magnetite (Fe3O4) (Fd-3m)
functional: DFT (r2SCAN)
remark: not the ground state
magnetic moment: 14.0 μB/formula unit

CoGa₂Se₃ (P3̄m1)
functional: r2SCAN+rVV10
net moment per formula unit: 0.00 μB

Co₁₇Ni₁₂ (I4̄3m)
functional: DFT (r2SCAN)
magnetic moment: 39.91 μB per formula unit

K₂CrAgBr₆ (Fm3̄m)
functional: revPBE
remark: another spin order may be lower
net magnetic moment: 3.0 μB/formula unit

Sr27Se20S6 (Fm-3m)
functional: r2SCANh
total magnetic moment per formula unit: 0.00 μB

Ca2PH (Fd-3m)
functional: DFT (PBE)
total spin moment per formula unit: 0.00 μB

LiMnF4 (I41/amd)
functional: PBE+U
remark: not the ground state
magnetic moment per formula unit: 4.00 μB

RuFeIrSi (F4̄3m)
functional: hybrid DFT (HSE06)
net magnetic moment: 4.88 μB/formula unit

CaSc₃Mg₂ (P6̄m2)
functional: r2SCAN+rVV10
net moment per formula unit: 0.00 μB

Mn₂Ni₃Sb₂ (Immm)
functional: DFT (r2SCAN)
total magnetic moment per formula unit: 0.00 μB

MnCoPd₂ (Pmmm)
functional: DFT (r2SCAN)
remark: another spin order may be lower
net magnetic moment: 6.72 μB per formula unit

HfCuSi2 (P4/nmm)
functional: DFT (PBEsol)
magnetic moment per formula unit: 0.00 μB

NaB₆ (Pm3̄m)
functional: DFT (PBEsol)
magnetic moment: 0.00 μB/formula unit

TiMn2C2 (R-3m)
functional: DFT (r2SCAN)
net magnetic moment per f.u.: 4.40 μ_B

Ti₂CoAl₃ (P4̄m2)
functional: DFT (r2SCAN)
remark: the magnetic order is undecided
total magnetic moment per formula unit: 0.00 μB

L10 GaMn (P4/mmm)
functional: DFT (PBEsol)
remark: not the ground state
net moment per formula unit: 0.00 μB

Ba₄O₃(O₂) (I4mm)
functional: DFT (r2SCAN)
magnetic moment: 0.00 μB per formula unit

Nd₃Te₄ (I4̄3d)
functional: r2SCAN+rVV10
remark: 4f moments left out
magnetic moment: 0.00 μB/formula unit

Ru₃Co₂NiAl₂ (P4/mmm)
functional: DFT (PBEsol)
remark: another spin order may be lower
net moment per formula unit: 2.23 μB

FeCu4S4 (I-42m)
functional: DFT (r2SCAN)
magnetic moment: 4.00 μB/formula unit

Nb₃SiSe₆ (Pnma)
functional: r2SCAN+rVV10
net moment: 0.00 μB/formula unit

Li2Sn2S3 (C2/m)
functional: r2SCAN+rVV10
magnetic moment: 0.00 μB/formula unit

KAlTe₂ (C2/c)
functional: hybrid DFT (HSE06)
net magnetic moment: 0.00 μB/formula unit

Y₂O₂Se (yttrium oxyselenide) (P3̄m1)
functional: r2SCANh
magnetic moment per formula unit: 0.00 μB

ScGa (Pm3̄m)
functional: DFT (r2SCAN)
M_tot: 0.00 μB per formula unit

Mn3Sn (Cmcm)
functional: DFT (r2SCAN)
remark: the magnetic order is undecided
magnetic moment: 0.00 μB per formula unit

Hg₂MoO₂F₄ (P1)
functional: r2SCAN+rVV10
net magnetic moment: 0.00 μB per formula unit

MnFe₂Sb₃ (P6₃/mcm)
functional: DFT (r2SCAN)
total magnetic moment: 3.41 μB/formula unit

Ta₃V₇Si₆ (Cm)
functional: DFT (r2SCAN)
magnetic moment: 0.00 μB per formula unit

GeFe₂O₄ (Fd3̄m)
functional: hybrid DFT (HSE06)
remark: other calculations of this phase find no net moment
total magnetic moment: 8.00 μB/formula unit

rock-salt chromium(III) nitride (Fm3̄m)
functional: PBE+U
remark: in its own antiferromagnetic order
net moment per formula unit: 0.00 μB

YScSnI2 (P2/m)
functional: DFT (r2SCAN)
total spin moment per formula unit: 0.00 μB